Electrons in the conduction band of Zn2SiTe4 [I-42m] was studied in r2SCAN + SOC, where its maximum power factor divided by relaxation time at 300 K with a Seebeck coefficient magnitude of at least 100 μV/K equals 3.1 ×10¹⁰ W/(m K² s) and its maximum power factor divided by relaxation time at 600 K with a Seebeck coefficient magnitude of at least 100 μV/K equals 15 ×10¹⁰ W/(m K² s).
strontium magnesium titanium nitride (SrMg3TiN4) [Cm] was studied in r²SCAN, where its rms displacement of Ti along the a axis at 298 K equals 0.059 Å, its √⟨u_b²⟩ of Ti at 298 K equals 0.058 Å, its root-mean-square displacement of titanium along the c axis at 298 K equals 0.062 Å, its rms displacement of N along the a axis at 298 K equals 0.077 Å, its √⟨u_b²⟩ of N at 298 K equals 0.072 Å and its root-mean-square displacement of nitrogen along the c axis at 298 K equals 0.078 Å.
Zr2NiCu intermetallic [Pm] was studied in r²SCAN, where its formation energy per atom equals -0.3 eV atom⁻¹.
A copper antisite on the bismuth site in BiCuOSe [P4/nmm] (in the growth environment that most promotes this defect) was studied in r2SCAN with HSE06 band edges (remark: further charges may be stable), where its formation energy ΔEf with the Fermi level at the center of the bandgap equals 0.42 eV.
Sb2OSe2 [C2/m] was studied in HSE, where its computed band gap equals 1.4 eV.
Within r²SCAN, Zr5Ta intermetallic [Cm] is found to have a bare conduction-electron plasma energy Ep of 3.63 eV, an unscreened plasma energy (minimum over polarisation directions) of 3.23 eV, an energy of the lowest plasmon mode of 17.23 eV, a LSPR quality factor −ε′/ε″ (λ = 633 nm) of 0.17, a total solar absorptance of an opaque surface of 36 % and a visible light transmittance of a 10 nm film of 23 %.
VPd6Bi [P4/mmm] was studied in r2SCAN + SOC, where its orbital moment of V for a-axis magnetisation equals 0.057 μ_B and its orbital moment of Bi for a-axis magnetisation equals -0.003 μ_B.
Ga on Ca's site in Ca3Ga2P4 [C2/c] (site 4e at 0 0.1 0.25, in the growth that favours it most) was studied in r2SCAN with HSE06 band edges (remark: further charges may be stable), where its E_form at the VBM (q = +1) equals 1.36 eV, its E_form at the VBM (q = 0) equals 1.87 eV and its E_form at the VBM (q = -1) equals 2.50 eV.
Within r2SCAN+rVV10 with HSE06 band edges, a magnesium dopant on an aluminum site in gallium aluminum antimonide (GaAl2Sb3) [Cc] (lattice site 4a (0.0 0.42 1.0), growth environment most favourable for its incorporation) is found to have an E_form at the VBM (q = 0) of 0.94 eV and an E_form at the VBM (q = -1) of 0.97 eV.
Within r2SCAN+rVV10 with HSE06 band edges, the R-3m RbLuSe2 (10-14)/Pn-3m Cu2O (110) heterojunction is found to have a VBO (RbLuSe2 − Cu2O) of -0.397 eV and a CBO (RbLuSe2 − Cu2O) of 0.306 eV.
Within r2SCAN+rVV10, Fdd2 PtF4 (100) covered by R-3c Ga2O3 (01-12) is found to have an ideal work of separation (W_sep) of 1.19 J m-2, a closest atomic contact across the interface of 1.92 Å and an interface dipole potential step ΔV of -3.95 eV.
lithium yttrium vanadium oxide (LiYVO4) [Pnma] was studied in r2SCAN+U, where its V/N equals 13 Å3/atom.
Within r²SCAN, La4InGa3 intermetallic [R-3m] is found to have a bare conduction-electron plasma energy Ep of 3.48 eV, an energy of the lowest plasmon mode of 12.25 eV, a LSPR quality factor −ε′/ε″ (λ = 633 nm) of 0.09, a total solar absorptance of an opaque surface of 38 %, a visible light transmittance of a 10 nm film of 18 % and a spectral extent of optical hyperbolicity of 0.00 eV.
Within r²SCAN, BaNiUS3 [Cmcm] is found to have a band center ε_5f − E_VBM of occupied U states of -0.96 eV, an electron occupation of the 3p subshell per sulfur atom of 4.7 and a band center ε_3p − E_VBM of occupied S states of -4.26 eV.
Within GGA-PBEsol, L12 HfIr3 (shear strain of +0.75% between the [001] and [110] directions) is found to have a wavenumber of the lowest-lying optical phonon at the Brillouin zone centre (negative if imaginary) of 132.7 1/cm.
IrO3 [P6322] was studied in r²SCAN (remark: metallic, and in good metals electrons carry most of the heat), where its Pugh's ratio B/G equals 1.64, its longitudinal elastic wave velocity (vl) equals 6.10 km s⁻¹, its shear sound velocity equals 3.54 km s⁻¹, its vm equals 3.93 km s⁻¹, its T_Debye equals 535 K and its glass limit of κ_lat equals 1.5 W m-1 K-1.